## trigonal CaMg2Bi2 [P-3m1], (0001) facet, top layer a half layer of Ca, then Bi
r²SCAN+rVV10 results
onset of empty surface states below the bulk CB edge: 0.32 eV
tensile surface stress τ averaged over in-plane directions: -0.6 N/m

## Ca2Ge [Pnma], (100) surface, ending in Ca over Ca
r²SCAN results
onset of empty surface states below the bulk CB edge: 0.31 eV
tensile surface stress τ averaged over in-plane directions: 0.5 N/m

## TlTbS2 [R-3m], (10-110) surface, ending in S over TlTb
r²SCAN+rVV10 results
remark: 4f levels left out
onset of empty surface states below the bulk CB edge: 0.14 eV
tensile surface stress τ averaged over in-plane directions: 0.3 N/m

## orthorhombic Nb2Te3O11 [P21212], (0 1 1) facet, top layer O (out of TeO2), then O, O, Te, O, TeO (out of TeO2) and O
r²SCAN results
onset of empty surface states below the bulk CB edge: 0.35 eV
tensile surface stress τ averaged over in-plane directions: 0.7 N/m

## hexagonal beryllium oxide [P63/m], (0001) facet, top layer BeO, then BeO
r²SCAN results
onset of empty surface states below the bulk CB edge: 0.44 eV
tensile surface stress τ averaged over in-plane directions: -0.2 N/m

## chalcopyrite MgGeSb2, (0 0 1) facet, top layer a half layer of Sb, then MgGe
r²SCAN+rVV10 results
onset of empty surface states below the bulk CB edge: 0.24 eV
tensile surface stress τ averaged over in-plane directions: 0.8 N/m